According to DFT-HSE06, Fr4CdP2 [R-3m] has a unit-cell volume (hexagonal axes) of 1010 Å³ and a number of formula units Z of 3.

At the DFT-r2SCAN level, double perovskite Ba2MnWO6 [Fm-3m] shows a unit cell volume (Z = 4) of 552.8 Å³.

According to r2SCAN+rVV10, K2UPuS4 [P2/m] has a volume of the unit cell of 214.6 Å³, a number of formula units Z of 1 and a volume per atom of 26.82 Å³.

At the DFT-PBEsol level, MgNiP [P4/nmm] shows a volume of the unit cell of 83.29 Å³ and a number of atoms in the cell of 6.